First-principles data

r²SCAN gives NaH2PO4·2H2O (P212121) a highest longitudinal piezoelectric constant e of 0.05 C m⁻², a longitudinal d_max of 1.4 pC/N, a maximum piezoelectric strain constant in shear of 3.2 pC/N, an absolute value of the hydrostatic piezoelectric charge coefficient of 0.0 pC/N, a largest longitudinal open-circuit electric field per unit uniaxial stress of 31.8 mV m/N and a maximum k_t² of 0.1 %.